Simulation summary

BeO (Pm-3n) by r2SCAN+rVV10 => cell volume V (12 atoms) 100.1 Å³, volume per atom 8.342 Å³
CaAgKSeS (P$\bar{1}$) by SOGGA => volume of the unit cell (Z = 2) 290.3 Å³, volume per atom 29.03 Å³
VSrCsO$_4$ (P2$_1$2$_1$2$_1$) by PBE+U => unit cell volume (Z = 4) 531.2 Å³
RbGeSbBr$_6$ (P312) by PBEsol => unit cell volume (Z = 1) 337.5 Å³
VRhPt2 (P4/mmm) by r2SCAN => unit cell volume 57.36 Å³, number of formula units Z 1
NbTiSi4 (F222) by PET-OMat-S (machine-learned potential) => cell volume 347.9 Å³, number of atoms in the cell 24
2H-zinc monosulfide by PET-OMAD-S+D3(BJ) (machine-learned potential) => unit-cell volume (Z = 2) 74.74 Å³
CdSnAs2 (R-3m) by PBEsol => volume of the unit cell (hexagonal axes) 267.9 Å³, number of formula units Z 3
Cu$_3$Ti$_5$ (P4/mmm) by MACE-MPA-0 (machine-learned potential) => unit cell volume 121.5 Å³, number of formula units Z 1
zinc aluminate spinel by PBEsol => unit cell volume (Z = 8) 531.1 Å³
FeTh$_2$B$_{10}$ (Pbam) by r2SCAN => cell volume V (Z = 2) 264.2 Å³
MgAg2GeS4 (P-42m) by LDA => volume of the unit cell 172.0 Å³, number of formula units Z 1